monoclinic Sc₃NpS₆ (space group P2₁/m), 237Np Mössbauer spectroscopy
functional: DFT-r2SCAN
δ_IS (Np, rel. to NpAl₂): 24 mm/s

orthorhombic KNpTaO₆ (space group Imma), 237Np Mössbauer spectroscopy
functional: DFT-r2SCAN
δ_IS (Np, rel. to NpAl₂): -63 mm/s

monoclinic Rb₃K₂NpS₆ (space group C2/m), 237Np Mössbauer spectroscopy
functional: r2SCAN+rVV10
δ_IS (Np, rel. to NpAl₂): -48 mm/s

cubic neptunium bismuthide (space group Fm3̄m), 237Np Mössbauer spectroscopy
functional: r2SCAN+rVV10
δ_IS (Np, rel. to NpAl₂): 23 mm/s

rhombohedral Pa₂NpO₇ (space group R3̄m), 237Np Mössbauer spectroscopy
functional: DFT-r2SCAN
δ_IS (Np, rel. to NpAl₂): -4 mm/s

monoclinic Na₃NpV₂Se₆ (space group C2/m), 237Np Mössbauer spectroscopy
functional: DFT-r2SCAN
δ_IS (Np, rel. to NpAl₂): 2 mm/s

monoclinic K₂Li₂NpTe₄ (space group C2/m), 237Np Mössbauer spectroscopy
functional: r2SCAN+rVV10
δ_IS (Np, rel. to NpAl₂): 5 mm/s

monoclinic LiNpClF₄ (space group C2/m), 237Np Mössbauer spectroscopy
functional: DFT-r2SCAN
δ_IS (Np, rel. to NpAl₂): -6 mm/s

orthorhombic LiNpSb₂O₈ (space group Cmmm), 237Np Mössbauer spectroscopy
functional: DFT-r2SCAN
δ_IS (Np, rel. to NpAl₂): -36 mm/s

tetragonal Rb₂NpBr₂Cl₄ (space group I4/mmm), 237Np Mössbauer spectroscopy
functional: DFT-r2SCAN
δ_IS (Np, rel. to NpAl₂): -5 mm/s